DFT results

formula & space group & system & theory & remark & result \\
\hline
monoclinic HoErO$_{2}$Se & P2$_{1}$/m & - & r²SCAN & - & selenium electric field gradient (V$_{zz}$) 5.33 ×10²¹ V/m²; selenium electric field gradient (EFG) asymmetry parameter 1 \\
La3SnO6 & R-3 & holes & HSE06 + spin-orbit coupling & The holes are so heavy that they may hop rather than move in bands, which the calculation assumes & Seebeck coefficient at 900 K and a carrier concentration of 1e+18 cm⁻³ 750 uV/K; Seebeck coefficient at 900 K and a carrier concentration of 1e+19 cm⁻³ 551 uV/K; Seebeck coefficient at 900 K and a carrier concentration of 1e+20 cm⁻³ 351 uV/K; Seebeck coefficient at 900 K and a carrier concentration of 1e+21 cm⁻³ 139 uV/K \\
AgIr7 & P4/mmm & -1.5% biaxial strain in the (110) plane & HSE12s+SOC & - & atomic volume 14.1 A^3/atom \\
AgHgGe2O6 & C2/c & - & r²SCAN & - & shortest Ge–O distance 1.75 angstrom; shortest Hg–O distance 2.06 angstrom; shortest Ag–O distance 2.09 angstrom \\
orthorhombic SmScO$_{3}$ & Pnma & - & optB88-vdW & - & incompressibility 170 GPa \\
rhombohedral Li$_{4}$TaNb$_{3}$O$_{12}$ & R3 & Hf substituting for Ta & the study of a defect (r2SCAN, along one configuration coordinate) & - & full width at half maximum of the defect emission at 300 K 0.71 eV; Huang-Rhys factor of the defect 23.4 \\
tetragonal La$_{2}$YCu$_{2}$ & P4/mbm & - & r²SCAN & - & incompressibility 50 GPa \\
trigonal Nb$_{4}$W$_{2}$Mo$_{3}$ & P$\bar{3}$m1 & (11$\bar{2}$0) face, d$_{slab}$ = 9.0 Å & r2SCAN+SOC & doubtful: it includes the strain energy of another functional's geometry & surface formation energy 2.83 J m-2 \\